DFT results

With HISS+SOC, we obtain for Ta2GeP (Pc, no. 7) a cell volume V of 131.2 Å³ and a number of atoms in the cell of 8.

With PBEsol, we obtain for Nb6MoW (Cmmm) a cell volume V of 269.8 Å³, a number of formula units Z of 2 and a volume per atom of 16.87 Å³.

Calculations on Bi2Sb4Se3Te6 (C2/m, no. 12) with PBE+D3(BJ) yield a cell volume V (Z = 2) of 911.9 Å³.

With HSE06, we obtain for HfPtNiZn (F-43m, no. 216) a cell volume V of 243.3 Å³, a number of formula units Z of 4 and a volume per atom of 15.21 Å³.

Calculations on WPt5 (P-62m, no. 189) with HSE06 yield a cell volume V of 90.62 Å³ and a number of atoms in the cell of 6.

With r2SCAN, we obtain for LiGaO2 (I41/amd, no. 141) a cell volume V of 138.6 Å³ and a number of atoms in the cell of 16.

With MACE-MPA-0 (machine-learned potential), we obtain for MoNi2Ga (P4/mmm, no. 123) a cell volume V (4 atoms) of 50.93 Å³ and a volume per atom of 12.73 Å³.

With r2SCAN, we obtain for RbNaCdF6 (P312, no. 149) a cell volume V (9 atoms) of 171.0 Å³.

With WC, we obtain for K2NaP (F-43m) a cell volume V (Z = 4) of 425.1 Å³.

Calculations on CaMg2Cd2 (I4/mmm, no. 139) with HSE06 yield a cell volume V (10 atoms) of 263.1 Å³.

Calculations on Pd13In2 (P-1) with r2SCAN yield a cell volume V of 232.3 Å³ and a number of atoms in the cell of 15.

With PET-OMat-S (machine-learned potential), we obtain for Ru3Co4Cu (Cm, no. 8) a cell volume V of 195.5 Å³, a number of atoms in the cell of 16 and a volume per atom of 12.22 Å³.

With r2SCAN+rVV10, we obtain for Ag2IrCl6 (R-3, no. 148) a cell volume V (hexagonal axes, 27 atoms) of 584.5 Å³ and a volume per atom of 21.65 Å³.

With r2SCAN, we obtain for Hf3Fe8Si (R3m, no. 160) a cell volume V (hexagonal axes, 36 atoms) of 498.6 Å³.

Calculations on W2CoNiSi8 (P2/m) with PET-OMat-S (machine-learned potential) yield a cell volume V of 173.0 Å³, a number of formula units Z of 1 and a volume per atom of 14.42 Å³.

Calculations on CuAuBrI (Pmm2, no. 25) with PBEsol yield a cell volume V (Z = 1) of 108.1 Å³ and a volume per atom of 27.02 Å³.